DFT results

barium tantalum oxide Ba$_{2}$TaO$_{4}$ in I4/mmm, no. 139
functional: SevenNet-0 (machine-learned potential)
unit-cell volume: 234.2 Å³
number of atoms in the cell: 14

Bi(NH3)2I3 in C2/m
functional: HSE06+D3
volume of the conventional unit cell: 482.2 Å³
number of atoms in the cell: 24
volume per atom: 20.09 Å³

B2 nickel monoaluminide in Pm$\bar{3}$m, no. 221
functional: GGA-PBE
unit-cell volume (2 atoms): 24.19 Å³
volume per atom: 12.09 Å³

ZrTiO4 in C2/m
functional: r²SCAN
unit cell volume (24 atoms): 320.4 Å³

intermetallic Mg$_{5}$Pt$_{6}$Al in Immm, no. 71
functional: HSE
cell volume V (24 atoms): 365.0 Å³
volume per atom: 15.21 Å³

titanium niobium boride TiNbB$_{4}$ in P6/mmm, no. 191
functional: GGA-PBEsol
unit cell volume (6 atoms): 52.34 Å³

intermetallic BaCuAl$_{3}$ in I4mm, no. 107
functional: r2SCAN+SOC
unit-cell volume: 219.8 Å³
number of atoms in the cell: 10

calcium cobalt ruthenium germanide CaCoRuGe$_{2}$ in I$\bar{4}$m2, no. 119
functional: GGA-PBEsol
volume of the conventional unit cell: 168.4 Å³
number of formula units Z: 2

chromium germanium telluride in Fdd2, no. 43
functional: r2SCAN+rVV10
unit-cell volume: 2248 Å³
number of formula units Z: 16

RbPBr$_{6}$ in C2/m, no. 12
functional: GGA-PBEsol
cell volume V (16 atoms): 536.2 Å³

thallium lead iridium oxide Tl$_{2}$Pb$_{2}$IrO$_{6}$ in P$\bar{1}$, no. 2
functional: r²SCAN
unit cell volume (11 atoms): 200.5 Å³

intermetallic Zr$_{4}$CuIn$_{3}$ in P4/mmm, no. 123
functional: r2SCAN+SOC
unit cell volume: 165.5 Å³
number of atoms in the cell: 8

ZrCoAuIn in P4mm
functional: PET-OMat-S (machine-learned potential)
unit cell volume (4 atoms): 73.14 Å³

CsGdTe2 in P63/mmc
functional: r²SCAN
unit-cell volume (8 atoms): 323.9 Å³

indium gallium aluminum arsenide In$_{2}$GaAl$_{2}$As$_{5}$ in I$\bar{4}$m2, no. 119
functional: SevenNet-l3i5 (machine-learned potential)
unit cell volume (20 atoms): 520.7 Å³

Mg$_{2}$Hg$_{5}$S$_{5}$Se$_{2}$ in Cm, no. 8
functional: GGA-PBEsol
conventional cell volume: 714.9 Å³
number of formula units Z: 2

LiYH4 in Pban
functional: HSEsol
cell volume: 381.2 Å³
number of formula units Z: 6

Zr2CP in P4/mmm
functional: r²SCAN
unit cell volume (Z = 1): 63.54 Å³

rhodium nickel copper silicide RhNiCuSi in F$\bar{4}$3m, no. 216
functional: PET-OMat-S (machine-learned potential)
unit cell volume: 191.9 Å³
number of formula units Z: 4

Ga$_{2}$AlAsSb$_{2}$ in P1, no. 1
functional: PET-OMAD-S (machine-learned potential)
cell volume V: 159.8 Å³
number of atoms in the cell: 6
volume per atom: 26.64 Å³

intermetallic La$_{2}$YAg$_{5}$ in I4/mmm, no. 139
functional: r²SCAN
unit-cell volume (Z = 2): 387.0 Å³

intermetallic Nb$_{5}$V$_{2}$ in I4/mmm, no. 139
functional: GGA-PBEsol
unit cell volume: 227.3 Å³
number of atoms in the cell: 14
volume per atom: 16.24 Å³

gallium aluminum antimonide GaAlSb$_{2}$ in P3m1, no. 156
functional: vdW-DF
cell volume V (4 atoms): 127.8 Å³

Sc$_{2}$SbSe in Pmmn, no. 59
functional: r²SCAN
unit cell volume: 187.1 Å³
number of formula units Z: 2

Hf3Sn in Pm-3n
functional: rSCAN
unit cell volume (Z = 2): 173.0 Å³

BaRuPoO6 in P312
functional: r²SCAN
cell volume V: 147.6 Å³
number of formula units Z: 1
volume per atom: 16.40 Å³

NiCoSiO4 in Imma
functional: r2SCAN+U
unit cell volume (28 atoms): 266.3 Å³
volume per atom: 9.510 Å³

yttrium carbide Y$_{3}$C$_{2}$ in P$\bar{3}$m1, no. 164
functional: r2SCAN+rVV10
unit cell volume: 105.0 Å³
number of atoms in the cell: 5

Ga$_{2}$Sc$_{3}$AlN$_{4}$P$_{2}$ in Cm, no. 8
functional: GGA-PBEsol
volume of the conventional unit cell: 372.7 Å³
number of formula units Z: 2

CoFI in P2$_{1}$/m, no. 11
functional: BEEF-vdW
unit cell volume (6 atoms): 144.1 Å³

In4AlP2Sb3 in R3m
functional: HISS
unit cell volume (hexagonal axes): 881.5 Å³
number of formula units Z: 3

NbMo2Se4S2 in R3m
functional: r2SCAN+rVV10
cell volume (hexagonal axes): 547.8 Å³
number of formula units Z: 3